Calculated properties

Q: What does r²SCAN give for rhombohedral scandium gallium aluminum nitride ScGa2Al2N5 (space group R3m, rhombohedral) (-0.5% (0001) biaxial strain)?
A: The volume is 11.5 Å³ per atom.

Q: What does r²SCAN give for orthorhombic yttrium zirconium oxide Y2ZrO5 (space group Pnma, orthorhombic)?
A: The volume is 13.8 Å³ per atom.

Q: What does PET-OMat-S (machine-learned potential) give for ScRhNiIn (space group F-43m)?
A: The volume is 16.3 Å³ per atom.

Q: What does PET-OMat-S+D3(BJ) (machine-learned potential) give for trigonal Sn4SiS4Se6 (space group P3m1, trigonal)?
A: The volume is 23.6 Å³ per atom.